Calculated properties

When Bi2Ni2ScY (P-4m2) is calculated with DFT (PBEsol), the isotropically averaged linear thermal expansion coefficient (TEC) at 300 K is 11.32 ppm/K, the Grüneisen coefficient at a temperature of 300 K is 1.684, the isobaric heat capacity at 300 K is 145.26 J/(mol K) and the entropy S at T = 298.15 K is 213.96 J/(mol K).
When rock salt RbH is calculated with DFT (PBEsol) (remark: doubtful), the isotropically averaged linear thermal expansion coefficient (TEC) at 300 K is 37.79 ppm/K, the Grüneisen coefficient at a temperature of 300 K is 1.127, the isobaric heat capacity at 300 K is 40.66 J/(mol K) and the entropy S at T = 298.15 K is 63.06 J/(mol K).
When ordered InSb0.25P0.75 (P-43m) is calculated with DFT (PBEsol), the isotropically averaged linear thermal expansion coefficient (TEC) at 300 K is 4.915 ppm/K, the Grüneisen coefficient at a temperature of 300 K is 0.620, the isobaric heat capacity at 300 K is 46.38 J/(mol K) and the entropy S at T = 298.15 K is 71.12 J/(mol K).
In the lab, AlB2 (P6/mmm) shows a heat capacity of 43.64 J/(mol K) (AlB2 type) and a standard entropy of 34.73 J/(mol K) (298.15 K). When AlB2 (P6/mmm) is calculated with DFT (PBEsol), the isotropically averaged linear thermal expansion coefficient (TEC) at 300 K is 9.255 ppm/K, the Grüneisen coefficient at a temperature of 300 K is 1.628, the isobaric heat capacity at 300 K is 48.78 J/(mol K) and the entropy S at T = 298.15 K is 35.94 J/(mol K).